Simulation summary

Q: What does r2SCAN+U give for LiFeSi2O6 (P21/c)?
A: The single-crystal elastic constant C11 is 218 GPa, the single-crystal elastic constant C12 is 81.7 GPa, the single-crystal elastic constant C13 is 39.3 GPa, the single-crystal elastic constant C22 is 170 GPa, the single-crystal elastic constant C23 is 44.9 GPa and the single-crystal elastic constant C33 is 160 GPa.

Q: What does DFT-r2SCAN give for ScHfZrCu (#99)?
A: The single-crystal elastic constant C11 is 162 GPa, the single-crystal elastic constant C12 is 43.5 GPa, the single-crystal elastic constant C13 is 66.8 GPa, the single-crystal elastic constant C33 is 125 GPa, the single-crystal elastic constant C44 is 53.7 GPa and the single-crystal elastic constant C66 is 35.3 GPa.

Q: What does r2SCAN+U give for Sr3Ca5Mn5Ti3O24 (#1)?
A: The single-crystal elastic constant C11 is 333 GPa, the single-crystal elastic constant C12 is 124 GPa, the single-crystal elastic constant C13 is 121 GPa, the single-crystal elastic constant C22 is 322 GPa, the single-crystal elastic constant C23 is 117 GPa and the single-crystal elastic constant C33 is 315 GPa.

Task: estimate the DFT-r2SCAN result for MgGa8Al2 (#2).
Answer: single-crystal elastic constant C45 -0.7 GPa, single-crystal elastic constant C46 -0.3 GPa and single-crystal elastic constant C56 0.6 GPa

Task: estimate the DFT-r2SCAN result for ScRu2IrC (#123).
Answer: single-crystal elastic constant C11 508 GPa, single-crystal elastic constant C12 126 GPa, single-crystal elastic constant C13 137 GPa, single-crystal elastic constant C33 559 GPa, single-crystal elastic constant C44 138 GPa and single-crystal elastic constant C66 136 GPa

Q: What does DFT-r2SCAN give for Zr3TiSb2As2 (P3m1)?
A: The single-crystal elastic constant C11 is 166 GPa, the single-crystal elastic constant C12 is 74.9 GPa, the single-crystal elastic constant C13 is 87.9 GPa, the single-crystal elastic constant C33 is 184 GPa, the single-crystal elastic constant C44 is 106 GPa and the single-crystal elastic constant C14 is 2.8 GPa.

Q: What does DFT-r2SCAN give for CaTa2Ir2 (I4/mmm)?
A: The single-crystal elastic constant C11 is 259 GPa, the single-crystal elastic constant C12 is 131 GPa, the single-crystal elastic constant C13 is 117 GPa, the single-crystal elastic constant C33 is 223 GPa, the single-crystal elastic constant C44 is 50.5 GPa and the single-crystal elastic constant C66 is 72.7 GPa.

Task: estimate the DFT-r2SCAN result for ScZrRhPd (#216).
Answer: single-crystal elastic constant C11 181 GPa, single-crystal elastic constant C12 131 GPa and single-crystal elastic constant C44 44.9 GPa

Task: estimate the r2SCAN+rVV10 result for BiSb3Te6 (#8).
Answer: single-crystal elastic constant C44 30.1 GPa, single-crystal elastic constant C55 22.6 GPa, single-crystal elastic constant C66 18.2 GPa, single-crystal elastic constant C15 -3.3 GPa, single-crystal elastic constant C25 10.4 GPa and single-crystal elastic constant C35 -11.4 GPa

Q: What does DFT-r2SCAN give for Am (#225)?
A: The single-crystal elastic constant C11 is 33.2 GPa, the single-crystal elastic constant C12 is 18.6 GPa and the single-crystal elastic constant C44 is 23.1 GPa.

Q: What does r2SCAN+U give for C2/c FeSiO3 clinopyroxene?
A: The single-crystal elastic constant C46 is 2.5 GPa.

Task: estimate the DFT-r2SCAN result for Ti4GaN2 (#63).
Answer: single-crystal elastic constant C11 338 GPa, single-crystal elastic constant C12 131 GPa, single-crystal elastic constant C13 123 GPa, single-crystal elastic constant C22 307 GPa, single-crystal elastic constant C23 136 GPa and single-crystal elastic constant C33 328 GPa